1. ordered Ba0.5Ca0.5Al2O4 (Imm2): r2SCAN meta-GGA (remark: signs depend on the cell's orientation) piezoelectric strain coefficient (d15) 3.5 pC/N, piezoelectric strain coefficient (d24) 0.8 pC/N, piezoelectric strain coefficient (d31) 1.7 pC/N, piezoelectric strain coefficient (d32) 3.3 pC/N, piezoelectric strain coefficient (d33) -9.5 pC/N
2. Ta2Co2AlSb (I-42d): r2SCAN meta-GGA (remark: signs depend on the cell's orientation) piezoelectric strain coefficient (d14) 7.0 pC/N, piezoelectric strain coefficient (d36) 6.9 pC/N
3. hexagonal lithium zinc antimonide (P6_3mc): r2SCAN meta-GGA (remark: signs depend on the cell's orientation) piezoelectric strain coefficient (d15) -2.0 pC/N, piezoelectric strain coefficient (d31) -3.2 pC/N, piezoelectric strain coefficient (d33) 5.0 pC/N
4. Cr2VS4 (Cm): r²SCAN and HSE06 (remark: signs depend on the cell's orientation) piezoelectric strain coefficient (d11) 1.2 pC/N, piezoelectric strain coefficient (d12) 0.7 pC/N, piezoelectric strain coefficient (d13) -1.8 pC/N, piezoelectric strain coefficient (d15) -6.0 pC/N, piezoelectric strain coefficient (d24) -2.2 pC/N, piezoelectric strain coefficient (d26) 1.2 pC/N
5. LaY3V4O16 (C222): r2SCAN meta-GGA (remark: signs depend on the cell's orientation) piezoelectric strain coefficient (d14) 0.3 pC/N, piezoelectric strain coefficient (d25) -0.4 pC/N, piezoelectric strain coefficient (d36) -0.5 pC/N
6. potassium difluorodioxoiodate (Pca2_1): r2SCAN meta-GGA (remark: signs depend on the cell's orientation) piezoelectric strain coefficient (d15) 20.4 pC/N, piezoelectric strain coefficient (d24) 10.7 pC/N, piezoelectric strain coefficient (d31) 2.7 pC/N, piezoelectric strain coefficient (d32) -14.9 pC/N, piezoelectric strain coefficient (d33) 24.9 pC/N
7. Zn4Te3Se (P-43m): r²SCAN+rVV10 and r²SCAN (remark: signs depend on the cell's orientation) piezoelectric strain coefficient (d14) 1.3 pC/N
8. weberite-type Sm3TaO7 (C222_1): r2SCAN meta-GGA (remark: signs depend on the cell's orientation) piezoelectric strain coefficient (d14) -1.6 pC/N, piezoelectric strain coefficient (d25) 0.5 pC/N, piezoelectric strain coefficient (d36) -3.1 pC/N
9. Ga2TeSeS (Cc): r²SCAN+rVV10 and r²SCAN (remark: signs depend on the cell's orientation) piezoelectric strain coefficient (d31) 0.8 pC/N, piezoelectric strain coefficient (d32) -4.9 pC/N, piezoelectric strain coefficient (d33) 4.1 pC/N, piezoelectric strain coefficient (d35) 0.8 pC/N
10. ZnGa2Te3Se (P1): r²SCAN+rVV10 and r²SCAN (remark: signs depend on the cell's orientation) piezoelectric strain coefficient (d11) -0.7 pC/N, piezoelectric strain coefficient (d12) 0.3 pC/N, piezoelectric strain coefficient (d13) 0.2 pC/N, piezoelectric strain coefficient (d14) -1.4 pC/N, piezoelectric strain coefficient (d15) -2.1 pC/N, piezoelectric strain coefficient (d16) 0.1 pC/N
11. NaY3SiS7 (P6_3): r2SCAN meta-GGA (remark: signs depend on the cell's orientation) piezoelectric strain coefficient (d14) -2.6 pC/N, piezoelectric strain coefficient (d15) -5.1 pC/N, piezoelectric strain coefficient (d31) -21.4 pC/N, piezoelectric strain coefficient (d33) 56.2 pC/N